Within r²SCAN+rVV10 shifted to the HSE06 gap, C10H4O2S2 (space group P21/c) is found to have a refractive index at long wavelengths of 2.07, an electronic permittivity of 4.27, a refractive index at 589 nm of 2.24, a birefringence at long wavelengths of 0.479, a birefringence at 589 nm of 0.576 and an onset of direct absorption at 1 per μm of 2.72 eV.
monoclinic O8 P2 Sb1 V1 (space group P2₁/m) was studied in r²SCAN+U shifted to the HSE06 gap, where its refractive index at long wavelengths equals 1.80, its electronic permittivity equals 3.25, its refractive index at 589 nm equals 1.83, its birefringence at long wavelengths equals 0.107, its birefringence at 589 nm equals 0.120 and its Abbe number equals 35.
orthorhombic Cu1 O3 Y1 (space group Pnma) was studied in r²SCAN shifted to the HSE06 gap, where its refractive index at long wavelengths equals 2.73, its electronic permittivity equals 7.43, its refractive index at 589 nm equals 3.64, its birefringence at long wavelengths equals 0.230, its birefringence at 589 nm equals 0.402 and its onset of direct absorption at 1 per μm equals 1.85 eV.
Within r²SCAN+rVV10 shifted to the HSE06 gap, hexagonal As1 Ba1 (space group P-62m) is found to have a refractive index at long wavelengths of 2.73, an electronic permittivity of 7.45, a refractive index at 589 nm of 2.97, a birefringence at long wavelengths of 0.460, a birefringence at 589 nm of 0.747 and an onset of direct absorption at 1 per μm of 1.74 eV.